Calculated properties

| Compound | Symmetry | Theory | Result |
|---|---|---|---|
| ReNiGe | F-43m, No. 216 | MACE-MPA-0 (machine-learned potential) | unit cell volume (12 atoms) 179.8 Å³ |
| BaAu | P6_3/mmc, No. 194 | PBEsol | unit cell volume 133.0 Å³; number of atoms in the cell 4 |
| ZnHg5Te6 | P31m | PBEsol | unit cell volume (Z = 1) 399.6 Å³; volume per atom 33.30 Å³ |
| TlNi2Se3 | R-3m | PBE | conventional cell volume (hexagonal axes) 811.8 Å³; number of atoms in the cell 36; volume per atom 22.55 Å³ |
| CaCu3Zn3N | I4/mmm, No. 139 | r2SCAN | unit cell volume 446.4 Å³; number of formula units Z 4 |
| Ca2AgFeO6 | P2_1/c, No. 14 | r²SCAN+U | unit cell volume (Z = 2) 229.2 Å³ |
| LaAu2ZnGa2 | P-3m1, No. 164 | r2SCAN | cell volume V (Z = 1) 120.1 Å³ |
| CdZr2O5 | Cmcm, No. 63 | HSE06 | unit cell volume (32 atoms) 464.6 Å³; volume per atom 14.52 Å³ |
| Ca4NTe2 | I4/mmm | r²SCAN+rVV10 | unit cell volume (14 atoms) 358.3 Å³ |
| BaAu2Se2 | I4/mmm | PET-OMAD-S (machine-learned potential) | unit cell volume 234.0 Å³; number of formula units Z 2; volume per atom 23.40 Å³ |
| β-NiGa | - | LDA | unit cell volume (2 atoms) 23.12 Å³ |
| TiPtSi | F-43m, No. 216 | PBE | unit cell volume 205.6 Å³; number of atoms in the cell 12 |
| W2Nb2GeSi7 | P4mm, No. 99 | LDA | cell volume (12 atoms) 167.7 Å³ |
| Cr4Ru | I4/m, No. 87 | MS-PBEl | unit-cell volume (Z = 2) 117.4 Å³ |
| potassium hexafluoroarsenate | C2/m, No. 12 | PBEsol | unit cell volume (Z = 2) 251.7 Å³ |
| NaScPd6O8 | Pm-3, No. 200 | LAK | volume of the conventional unit cell (16 atoms) 196.8 Å³; volume per atom 12.30 Å³ |
| Lu4Co2NiZn | R-3m | r2SCAN | unit-cell volume (hexagonal axes) 429.1 Å³; number of formula units Z 3; volume per atom 17.88 Å³ |
| P3O4Br | P4/mmm, No. 123 | LDA | cell volume (Z = 1) 93.41 Å³ |
| Ba8Au2P2TeSeS2 | Pm, No. 6 | HSE06 | unit cell volume 587.1 Å³; number of atoms in the cell 16; volume per atom 36.69 Å³ |
| In3WO6 | P-1, No. 2 | HSE06 | cell volume V (20 atoms) 248.0 Å³ |
| Sc2SiI2 | R-3m, No. 166 | r²SCAN+D4 | conventional cell volume (hexagonal axes, 15 atoms) 425.1 Å³ |
| KHgBr3 | Pm-3m | r2SCAN | volume of the conventional unit cell 172.0 Å³; number of atoms in the cell 5; volume per atom 34.40 Å³ |
| ZrPd2Al | Immm, No. 71 | PET-OMAD-S (machine-learned potential) | unit cell volume (8 atoms) 130.0 Å³ |
| CaAg2Te2 | P-3m1, No. 164 | r2SCAN | unit-cell volume (Z = 1) 138.0 Å³ |
| Ni2Si | Pmmn | PBEsol | volume of the conventional unit cell 64.41 Å³; number of formula units Z 2 |
| magnesium fluoride | Pa-3, No. 205 | HSE06 | unit cell volume 121.4 Å³; number of formula units Z 4; volume per atom 10.12 Å³ |
| BiCdIrO6 | P-31c | r2SCAN | unit cell volume (18 atoms) 237.4 Å³; volume per atom 13.19 Å³ |
| ScCu2In | P6_3/mmc, No. 194 | r2SCAN | cell volume V (8 atoms) 132.8 Å³ |
| ZnNbN2 | R3m, No. 160 | r2SCAN | unit cell volume (hexagonal axes, 12 atoms) 135.0 Å³ |
| Ba2Ag5Au3 | Ibam, No. 72 | r2SCAN | cell volume 980.0 Å³; number of atoms in the cell 40 |
| TaMo2Se6 | Cm | r²SCAN+D3(BJ) | cell volume V (Z = 2) 374.7 Å³; volume per atom 20.82 Å³ |
| TaNi2Ag | P4/mmm, No. 123 | vdW-DF2 | unit cell volume 63.66 Å³; number of formula units Z 1 |